DFT results

| compound | symmetry | system | method | remark | result |
|---|---|---|---|---|---|
| LaY₂Cd₃ | P3̄m1, no. 164 | - | SCAN | doubtful: it includes the strain energy of another functional's geometry | heat of formation -0.5 eV/atom |
| D022 VPd₃ | I4/mmm, no. 139 | under +4.5% shear between [100] and [001] | SevenNet-l3i5 (machine-learned potential) | - | wavenumber of the lowest-lying optical phonon at the Brillouin zone centre (negative if imaginary) 105.8 cm⁻¹ |
| Mg₆IrZn₁₂ | R3̄, no. 148 | - | r²SCAN | - | electric field gradient (EFG) V_zz at magnesium nuclei -1.63 ×10²¹ V/m²; EFG asymmetry parameter η at the Mg site 0.58; unsigned quadrupole coupling constant (QCC) of Mg 7.85 MHz; highest-frequency Mg NQR line 2.23 MHz |
| Cs₂UI₂Br₄ | I4/mmm, no. 139 | - | r2SCAN+U | - | μ_U 1.94 Bohr magnetons |
| MgCdSeTe | R3m | +2% biaxial strain in the (10-10) plane | PET-MAD-S 1.6 (machine-learned potential) | - | atomic volume 31 Å³/atom |
| Au₄Sn | I4/m, no. 87 | - | r2SCAN+SOC | - | heat of formation 0.0 eV/atom |
| MgCdZn₂Te₂S₂ | Cm, no. 8 | - | GGA-PBEsol | - | isotropic shear modulus μ (Hill approximation) 19.98 GPa; Young's modulus E in the Hill approximation 53.28 GPa; highest phonon frequency at q = 0 for the cell used in the calculation 341.7 cm⁻¹; mixing energy relative to MgCdZn₂S₄ and MgCdZn₂Te₄ in the Cm structure 52.28 meV atom⁻¹; Poisson's ratio (Voigt–Reuss–Hill average) 0.334; polycrystalline longitudinal elastic wave velocity v_l 4.098 km/s |
| Zr₂TiIn | P4/mmm, no. 123 | substitutional Ta impurity at the Zr site, 1 of 16 replaced | LDA | doubtful: it includes the strain energy of another functional's geometry | substitution energy 0.6 eV |
| Cs₂MgMnF₆ | P4/mmm, no. 123 | - | PBEsol+U | - | atomic volume 15 Å³/atom |
| Sc₄PS₂ | Cmcm, no. 63 | - | r²SCAN | - | unscreened free-carrier plasma energy ħω_p 2.26 eV; minimum principal-axis bare plasma energy ħω_p,min 2.11 eV; energy of the lowest-lying plasmon 18.78 eV; −Re(ε)/Im(ε) at a wavelength of 633 nm 0.10; solar absorptance α_s (opaque) 49 %; VLT (10 nm film) 41 % |
| RbNaFeCl₄ | P2₁, no. 4 | - | r2SCAN+U+rVV10 | - | distance to the convex hull 63 meV atom⁻¹; calculated density 2.70 g/cm^3 |
| C₁₄H₁₀O₄S₂ | C2/c, no. 15 | - | r2SCAN+rVV10 | - | distance to the convex hull 175 meV atom⁻¹; atomisation energy per atom 5.23 eV/atom; calculated density 1.65 g/cm^3 |
| La4PoTe3 | Pm-3m | Bi substituting for Po, 1 in 4 | GGA-PBEsol | doubtful | substitution energy 0.3 eV |
| Ti₅Nb₂Co₂Pd | P4/mbm, no. 127 | - | r²SCAN | - | total magnetic moment per atom 0.0 μ_B/atom |
| Li2Al2Si3O10·2H2O | Fdd2 | - | r²SCAN | - | electron effective mass 0.54 m0 |
| Ti4Co3Zn | Pmmm | - | r²SCAN | - | ε_2^inter(0.5 eV) 73; ε_2^inter(0.75 eV) 34; ε_2^inter(1 eV) 23; ε_2^inter(1.25 eV) 19; ε_2^inter(1.5 eV) 18; ε_2^inter(2 eV) 19 |
| Gd₃Si₂O₈Br | Ima2, no. 46 | - | Meep, on r2SCAN with the gap of HSE06 | - | wire-grid polarisation extinction ratio for 193 nm light 1.6 dB; WGP transmittance at 193 nm 88 % |
| Ho₃GaS₆ | Cmc2₁, no. 36 | - | r²SCAN | - | avg. Bader charge (Ho) 1.99 e; avg. Bader charge (Ga) 1.31 e; avg. Bader charge (S) -1.21 e |
| Li₂EuGeSe₄ | I4̄2m, no. 121 | - | r²SCAN | - | heat of formation -1.3 eV/atom |
| Ni2TiAl | Fm-3m | (110) surface, ending in Ni2TiAl over Ni2TiAl | r²SCAN | - | workfunction 4.3 eV |
| lead niobium bismuth oxide glass (Nb/(Pb+Nb+Bi) = 0.32, Bi/(Pb+Nb+Bi) = 0.3) | - | - | r2SCAN+rVV10 | a learned potential made the glass | mass density (ρ) 6.977 g/cm^3; modulus of elasticity 37.367 GPa; average cation CN 5.142; average bond length d_avg 2.224 Å; formation energy E_f -1.969 eV/atom |
| Sr₃WO₆ (tristrontium tungstate) | P2₁/c, no. 14 | - | r²SCAN | - | calculated bandgap 3.5 eV |
| Rb₃LiCd₂H₈ | P3̄m1, no. 164 | - | r²SCAN | - | avg. Bader charge (Rb) 0.81 e; avg. Bader charge (Li) 0.90 e; avg. Bader charge (Cd) 0.53 e; avg. Bader charge (H) -0.55 e |
| Co₂Al₅ | P6₃/mmc, no. 194 | - | r²SCAN | - | total magnetic moment per atom 0.0 μ_B/atom |
| Cu₂ZnGeTe₃S | Cm, no. 8 | substitutional Mg impurity at the Cu site | HSE | - | ε(+/0) − E_v 0.46 eV; E_c − ε(+/0) 0.02 eV |
| ZnAlCr4S8 | F-43m | - | r²SCAN | - | spontaneous magnetization 0.59 T; DOS spin polarization at E_F 77 % |
| CaCrFeP₂ | I4̄m2, no. 119 | - | r²SCAN | - | occupation n_3d per Cr atom 5.2; normalized first moment of the occupied Cr 3d projected density of states about E_F -2.53 eV; occupation n_3d per Fe atom 6.9; normalized first moment of the occupied Fe 3d projected density of states about E_F -2.61 eV; occupation n_3p per P atom 4.1; normalized first moment of the occupied P 3p projected density of states about E_F -4.28 eV |
| ZnInSbTe (112̄0) | R3m, no. 160 | - | r2SCAN+rVV10 | - | surface formation energy 0.5 J/m2 |
| CaGa₂Se₄ (calcium selenogallate) | I422, no. 97 | Ga-on-Se antisite defect | r2SCAN+rVV10 with HSE06 band edges | further charges may be stable | ZPL position for hole capture by a center of charge 0 1.58 eV; relaxation energy for hole capture in charge state 0 0.75 eV; average phonon energy ⟨ħω⟩ for hole trapping at a defect of charge 0 15 meV; lower-bound Huang-Rhys factor for capture of a hole by the defect with charge 0 51.8; classical barrier height E_b for nonradiative h⁺ capture at q = 0 0.23 eV; luminescence peak if a centre of charge 0 captures a hole radiatively 0.82 eV |
| Ta5Nb3N12 | Pm | - | PET-OMAD-S (machine-learned potential) | - | θ_D from elastic constants 581.5 K |
| NdPt₃B | P4mm, no. 99 | negative charge carriers (e⁻) | r2SCAN + spin-orbit coupling | The undoped crystal's own electrons and holes change the coefficient by 10 μV/K or more up to 10²⁰ per cm³ at 300 K, up to 10²¹ at 600 K and up to 10²¹ at 900 K, and the second set's often at heavier doping and lower temperature too. Those values hang on the overlap, and on giving electrons and holes the same relaxation time. r2SCAN can close a real gap. In the DFT code and without spin-orbit coupling, HSE06 gives these bands no gap | 600 K Seebeck coefficient when doped to 1e+18 carriers per cubic centimeter -4 uV/K; 600 K Seebeck coefficient when doped to 1e+19 carriers per cubic centimeter -4 uV/K; 600 K Seebeck coefficient when doped to 1e+20 carriers per cubic centimeter -4 uV/K; 600 K Seebeck coefficient when doped to 1e+21 carriers per cubic centimeter -6 uV/K |
| LaPt2Si2 | P21/c | - | r²SCAN | - | occupation n_5d per La atom 2.3; normalized first moment of the occupied La 5d projected density of states about E_F -3.01 eV; occupation n_4f per La atom 0.2; normalized first moment of the occupied La 4f projected density of states about E_F -2.37 eV; occupation n_5d per Pt atom 8.9; normalized first moment of the occupied Pt 5d projected density of states about E_F -4.22 eV |